DFT results

BEEF-vdW gives cubic Ir3Pt9Tm4 [Pm-3m] a unit cell volume (32 atoms) of 550.1 Å³ and a volume per atom of 17.19 Å³.
MACE-MPA-0+D3(BJ) (machine-learned potential) predicts that tetragonal Ca2NaOP [P4/mmm] has a cell volume (Z = 1) of 92.96 Å³.
PBE predicts that HfO4Zr [Pc] has a conventional cell volume (12 atoms) of 143.1 Å³.
PBEsol gives trigonal Li2Mo3N6Zn2 [P3m1] a cell volume V of 121.0 Å³ and a number of atoms in the cell of 13.
r²SCAN+rVV10 gives rhombohedral BiInTe3 [R3m] a unit cell volume (hexagonal axes, Z = 3) of 497.6 Å³.
r2SCAN predicts that Cd5MgS5Se [P31m] has a unit cell volume of 305.8 Å³ and a number of formula units Z of 1.
r2SCAN gives hexagonal CoGa2Zr6 [P-62m] a cell volume (9 atoms) of 178.4 Å³.
PET-OMat-S (machine-learned potential) gives tetragonal GeNi2Pd2Ta [P4mm] a volume of the conventional unit cell (Z = 1) of 88.10 Å³.
r2SCAN gives hexagonal PdTe a unit cell volume (Z = 2) of 87.03 Å³.
PBEsol gives monoclinic CdCu2GeS3Te [Cm] a cell volume V (Z = 2) of 341.4 Å³.
r2SCAN gives KBC4N4 [I41/a] a unit-cell volume (Z = 4) of 693.2 Å³ and a volume per atom of 17.33 Å³.
r2SCAN predicts that La2Ni3InSn4 [P-4m2] has a unit cell volume of 217.9 Å³, a number of atoms in the cell of 10 and a volume per atom of 21.79 Å³.
r2SCAN predicts that ZnGa [Cmcm] has a unit-cell volume (8 atoms) of 128.0 Å³ and a volume per atom of 16.00 Å³.
PET-OMAD-S (machine-learned potential) gives tetragonal AgCu2Pd [P4/mmm] a cell volume V (4 atoms) of 53.92 Å³.
r2SCAN predicts that B3 CTi has a cell volume (Z = 4) of 105.3 Å³.
LDA predicts that monoclinic GeSeSnTe [Pm] has a unit cell volume (8 atoms) of 209.0 Å³.